Simulation summary

Task: estimate the HSE06 hybrid DFT result for a Se_B center in AgBSe2 (space group I-42d).
Answer: transition level above valence band (+1/0) 0.20 eV, transition level below conduction band (+1/0) 2.42 eV, transition level above valence band (0/-1) 0.92 eV, transition level below conduction band (0/-1) 1.70 eV, transition level above valence band (-1/-2) 1.77 eV and transition level below conduction band (-1/-2) 0.85 eV

Task: estimate the r2SCAN meta-GGA result for Hf3IrCu2 (space group P-3m1).
Answer: absorption of a small sphere in water (400 to 700 nm) 21 μm²/μm³ and absorption of a small sphere in water (700 to 1350 nm) 4.2 μm²/μm³

Q: What does r2SCAN+rVV10 shifted to the HSE06 gap give for Ba4Sb2O (space group P21/m)?
A: The refractive index at 589 nm (at 19° from c) is 3.51, the refractive index at 589 nm (along b) is 3.61 and the refractive index at 589 nm (at 40° from a) is 3.97.

Task: estimate the r2SCAN+rVV10 result for Ag2Te3 (space group Immm).
Answer: absorption of a small sphere in water (400 to 700 nm) 34 μm²/μm³ and absorption of a small sphere in water (700 to 1350 nm) 1.3 μm²/μm³

Task: estimate the r2SCAN meta-GGA result for SrZn2AlGe (space group Imm2).
Answer: states at the Fermi level 0.22 per eV per atom

Task: estimate the r2SCAN+rVV10 result for praseodymium(0001)/rhombohedral molybdenum disulfide (0001).
Answer: shortest distance across 2.83 Å and interface dipole -1.46 eV

Q: What does r2SCAN meta-GGA give for TaPd2 (space group Immm) (at 300 K)?
A: The cubic forces at classical thermal displacements percent of harmonic is 15, the four phonon percent of heat carrying phonons scattering is 8 and the tunnelling percent of conductivity is 1.

Q: What does r2SCAN+rVV10 give for Bi4MnTe7 (space group C2/m)?
A: The distance to the next valence band of its spin is 0.04 eV.

Q: What does r2SCAN+rVV10 give for CsHo3Te5 (space group Pnma) (remark: 4f levels left out)?
A: The energy above hull is 0.0 meV/atom, the density is 6.33 g/cm³ and the formation energy with spin-orbit coupling is -1.659 eV/atom.

Task: estimate the r2SCAN meta-GGA result for AgSn2Te3 (space group P-3m1).
Answer: density 6.91 g/cm³, energy above competing phases 11 meV/atom, cohesive energy 2.91 eV/atom and states at Fermi level 0.41 per eV per atom

Q: What does r2SCAN+SOC give for V4W3 (0 0 1) (space group I4/mmm) (10.6 Å slab) (remark: doubtful: it includes the strain energy of another functional's geometry)?
A: The surface energy is 4.0 J/m2.

Task: estimate the PET-OMat-S (machine-learned potential) result for Mg3Cd2HgS6 (space group P3m1).
Answer: shear modulus (Hill average) 17.78 GPa, Young's modulus (Hill average) 48.02 GPa, elastic constant C11 78.04 GPa, elastic constant C12 44.57 GPa, elastic constant C13 38.14 GPa and elastic constant C33 82.21 GPa

Task: estimate the r2SCAN meta-GGA result for Mg8Sn4Bi (space group Pm-3m).
Answer: states at the Fermi level 0.26 per eV per atom

Task: estimate the r2SCAN meta-GGA result for CaLaCu3 (space group Cmcm).
Answer: elastic constant (C11) 69.6 GPa, elastic constant (C12) 37.6 GPa, elastic constant (C13) 40.5 GPa, elastic constant (C22) 66.3 GPa, elastic constant (C23) 49.4 GPa and elastic constant (C33) 80.3 GPa

Q: What does r2SCAN+rVV10 give for non-crystalline Zr0.41Hf0.37Ge0.22O2 (remark: a learned potential made the glass; this method failed its lab check; its conductivities tend to be low)?
A: The Allen-Feldman thermal conductivity at 300 K is 0.846 W/(m K) and the thermal diffusivity at 300 K is 0.344 mm²/s.

Task: estimate the r2SCAN meta-GGA result for Y2NiPt (space group P21/m).
Answer: states at the Fermi level per eV per atom of its element (Y 4d) 0.79, states at the Fermi level per eV per atom of its element (Ni 3d) 0.33 and states at the Fermi level per eV per atom of its element (Pt 5d) 0.11

Task: estimate the r2SCAN + spin-orbit coupling result for mobile holes (h⁺) in Ag2SiTe3 (space group Cc) (remark: The undoped crystal's own electrons and holes change the coefficient by 10 μV/K or more up to 10¹⁸ per cm³ at 600 K and up to 10¹⁹ at 900 K, and the second set's often at heavier doping and lower temperature too. Those values hang on the gap, and on giving electrons and holes the same relaxation time. r2SCAN usually makes a gap too narrow. HSE06 gives these bands a gap of 0.94 eV).
Answer: Seebeck coefficient at 300 K (doping 1e+18 per cm³) 422 μV/K, Seebeck coefficient at 300 K (doping 1e+19 per cm³) 243 μV/K, Seebeck coefficient at 300 K (doping 1e+20 per cm³) 121 μV/K and Seebeck coefficient at 300 K (doping 1e+21 per cm³) 47 μV/K

Q: What does r2SCAN meta-GGA give for a neutral V_Li center in scheelite-type LiBiF4 (in the lithium-rich limit)?
A: The defect formation energy is 6.4 eV.

Task: estimate the r2SCAN+rVV10 result for CsBaPTe4 (space group P21/m).
Answer: energy of formation -0.9 eV/atom

Q: What does r2SCAN and r2SCAN+rVV10 give for PbSnTe2 (space group R3m)?
A: The largest Pockels coefficient is 21.8 pm/V, the largest n3r is 2282 pm/V and the largest n3r over the permittivity along the field is 51.2 pm/V.

Q: What does r2SCAN meta-GGA give for WB4 (space group P63/mmc)?
A: The unscreened plasma energy of free electrons is 3.32 eV, the least unscreened plasma energy over polarisations is 2.23 eV, the sunlight absorbed by an opaque piece is 50 %, the daylight through a 10 nm film is 25 %, the width of hyperbolic range is 0.00 eV and the mean interband ε2 from 800 to 2500 nm is 27.

Task: estimate the r2SCAN meta-GGA result for TaFeNiRu (space group Pmmm).
Answer: interband ε2 (0.5 eV) 32, interband ε2 (0.75 eV) 29, interband ε2 (1 eV) 29, interband ε2 (1.25 eV) 33, interband ε2 (1.5 eV) 31 and interband ε2 (2 eV) 41

Q: What does r2SCAN shifted to the HSE06 gap give for Tm3B5O12 (space group Pmna)?
A: The refractive index at long wavelengths is 1.79, the electronic permittivity is 3.20, the refractive index at 589 nm is 1.80, the birefringence at long wavelengths is 0.035, the birefringence at 589 nm is 0.036 and the Abbe number is 82.

Q: What does r2SCAN + spin-orbit coupling give for electron carriers in MgTiSiO5 (space group Cc)?
A: The Seebeck coefficient at 600 K (doping 1e+18 per cm³) is -793 μV/K, the Seebeck coefficient at 600 K (doping 1e+19 per cm³) is -595 μV/K, the Seebeck coefficient at 600 K (doping 1e+20 per cm³) is -398 μV/K and the Seebeck coefficient at 600 K (doping 1e+21 per cm³) is -211 μV/K.